First-principles data

Task: estimate the r2SCAN+rVV10 result for C$_{12}$H$_{16}$Br$_{2}$CuN$_{8}$ (C2/c, monoclinic).
Answer: volume of the conventional unit cell 1616 Å³ and number of formula units Z 4

Q: What does PET-OMAD-S (machine-learned potential) give for KLiCdTe$_{2}$ (I$\bar{4}$m2, tetragonal)?
A: The volume of the conventional unit cell (Z = 2) is 300.8 Å³.

Task: estimate the HSE06 result for ZrGe (Pnma).
Answer: volume of the conventional unit cell (8 atoms) 148.9 Å³

Q: What does HSE06 give for CrP (Cmcm, orthorhombic)?
A: The volume of the conventional unit cell (Z = 4) is 89.95 Å³ and the volume per atom is 11.24 Å³.

Q: What does MACE-MPA-0 (machine-learned potential) give for CdZn$_{4}$O$_{5}$ (C2/m, monoclinic)?
A: The volume of the conventional unit cell is 217.3 Å³ and the number of atoms in the cell is 20.

Task: estimate the r2SCAN result for AlB2-type ZrB$_{2}$.
Answer: volume of the conventional unit cell (Z = 1) 30.84 Å³

Task: estimate the PBEsol result for MgCd2Sn2Te5 (I-4m2).
Answer: volume of the conventional unit cell 752.7 Å³ and number of formula units Z 2

Q: What does PBEsol give for PdCuP$_{2}$ (P$\bar{3}$m1, trigonal)?
A: The volume of the conventional unit cell is 58.12 Å³ and the number of atoms in the cell is 4.